First-principles data

Ta on BeTe(110) by r2SCAN with HSE06 band edges (remark: this method failed a lab check: a barrier's change between two contacts on one III–V crystal; this method failed a lab check: a barrier's change between two nitrides or other such compounds on Si or Ge) → electron barrier 1.13 eV, hole barrier 1.28 eV
C12H9ClN4O3 [Cc] by r2SCAN+SOC → valence spin splitting 0.00 meV, conduction spin splitting 0.00 meV
WRh2Pt4 intermetallic [C2/m] by r2SCAN meta-GGA → resistivity times mean free path along worst axis 14.1 ×10⁻¹⁶ Ω m²
schafarzikite-type MgSb2O4, antisite antimony on the magnesium sublattice (SbMg) by r2SCAN with HSE06 band edges → zero phonon line (electron capture at charge +2) 1.91 eV, relaxation energy (electron capture at charge +2) 1.09 eV, mean phonon energy (electron capture at charge +2) 52 meV, classical barrier to nonradiative capture (electron capture at charge +2) 0.16 eV, emission peak if radiative (electron capture at charge +2) 0.82 eV, emission width at 300 K (electron capture at charge +2) 0.64 eV
Al4PAs2Sb [P-4m2] by GFN1-xTB (tight binding) → lowest optical phonon at the zone centre (negative if imaginary) -38.09 cm⁻¹
CdHfO3 (cadmium hafnium oxide) [R-3] by G0W0+BSE → refractive index at 589 nm with excitons 2.127
Sc2MgHf [R-3m] by r2SCAN meta-GGA → elastic constant (C11) 124 GPa, elastic constant (C12) 39.8 GPa, elastic constant (C13) 19.7 GPa, elastic constant (C33) 144 GPa, elastic constant (C44) 31.3 GPa, elastic constant (C14) 18.5 GPa
Ta2CB [P-3m1] by SevenNet-l3i5 (machine-learned potential) → lowest optical phonon at the zone centre (negative if imaginary) 58.68 cm⁻¹
Y3SbO3 [C2/m] by r2SCAN+SOC (remark: The undoped crystal's own electrons and holes change the coefficient by 10 μV/K or more up to 10¹⁸ per cm³ at 600 K and up to 10¹⁹ at 900 K, and the second set's often at heavier doping and lower temperature too. Those values hang on the gap, and on giving electrons and holes the same relaxation time. r2SCAN usually makes a gap too narrow. HSE06 gives these bands a gap of 0.95 eV) → undoped conductivity over relaxation time (600 K) 0.036 ×10¹⁸ per Ω m s, undoped conductivity over relaxation time (900 K) 0.52 ×10¹⁸ per Ω m s
GeV4Se8 [I-4m2] by r2SCAN meta-GGA → mean Bader charge (Ge) 0.92 e, mean Bader charge (V) 1.36 e, mean Bader charge (Se) -0.79 e
BiIr2O6 (bismuth iridium oxide) [P-31m] by HSE06 hybrid DFT → theoretical band gap 0.76 eV
Y2MgSnC (yttrium magnesium tin carbide) [P4/mmm] by r2SCAN meta-GGA → band centre from the Fermi level (filled shells, C 2p) -2.12 eV
ZrPdIn2 intermetallic [Cmcm] by r2SCAN meta-GGA → plasma frequency 3.43 eV, rms Fermi velocity 3.74 ×10⁵ m/s, resistivity times mean free path 18.6 ×10⁻¹⁶ Ω m², lowest plasma frequency 2.91 eV, highest plasma frequency 3.86 eV, resistivity times mean free path along best axis 14.6 ×10⁻¹⁶ Ω m²
CaYMgAl intermetallic [P4mm] by r2SCAN meta-GGA → field gradient Vzz (Ca) -0.50 ×10²¹ V/m², field gradient's asymmetry (Ca) 0.00, quadrupole coupling size (Ca) 0.491 MHz, highest NQR line (Ca) 0.105 MHz, field gradient Vzz (Y) 2.75 ×10²¹ V/m², field gradient's asymmetry (Y) 0.00
Tl3(CO3)F [P6_3/m] by r2SCAN meta-GGA → hole mass (in the ab plane) 3.9 m_e, hole mass (along c) 4.7 m_e
Pt15AlSn4 intermetallic [P4/mmm] by r2SCAN meta-GGA → permittivity at 633 nm (ε1) 15, permittivity at 633 nm (ε2) 44
LiCaGdSe3 (lithium calcium gadolinium selenide) [C2/m] by r2SCAN meta-GGA → net magnetic moment 0.00 μB/atom
Ga4SnSb2Te [I-42m], electrons by r2SCAN+SOC (remark: The undoped crystal's own electrons and holes change the coefficient by 10 μV/K or more up to 10¹⁸ per cm³ at 600 K and up to 10¹⁹ at 900 K, and the second set's often at heavier doping and lower temperature too. Those values hang on the gap, and on giving electrons and holes the same relaxation time. r2SCAN usually makes a gap too narrow. HSE06 gives these bands a gap of 0.63 eV) → Seebeck coefficient at 600 K (doping 1e+18 per cm³) -286 μV/K, Seebeck coefficient at 600 K (doping 1e+19 per cm³) -229 μV/K, Seebeck coefficient at 600 K (doping 1e+20 per cm³) -140 μV/K
HfCo3Al2 intermetallic [P4/mmm] by r2SCAN meta-GGA → nearest neighbours (Co–Al) 2.51 Å, nearest neighbours (Hf–Co) 2.66 Å
BaAu2SnSe4 (barium gold tin selenide) [I222] by rSCAN (remark: doubtful: it includes the strain energy of another functional's geometry) → formation energy -0.81 eV/atom
K2SrTh2Mo6O24 [P-1] by HSE06 hybrid DFT → theoretical least direct gap 4.03 eV, theoretical band gap with spin-orbit coupling 4.01 eV, theoretical least direct gap with spin-orbit coupling 4.01 eV
Mn2CoIrSi2 [Pmn21] by r2SCAN meta-GGA → gain of a spin spiral over the lowest collinear order 0.0 meV per magnetic atom, twist of the spin spiral 0 ° per nm, angle from collinear of the spiral's nearest spins that turn 0.00 °, share of a twist's cost that competing couplings take away 25 %
BaCu2Se2 [Pnma], interstitial H by r2SCAN with HSE06 band edges → transition level above valence band (+1/0) 0.52 eV, transition level below conduction band (+1/0) 1.17 eV, transition level above valence band (0/-1) 0.86 eV, transition level below conduction band (0/-1) 0.83 eV
La4PoTe3 [Pm-3m], neutral lanthanum vacancy (VLa) (next to 2 Po and 4 Te), 32-atom cell, from the pure elements by DFT (PBEsol) (remark: doubtful) → formation energy 1.62 eV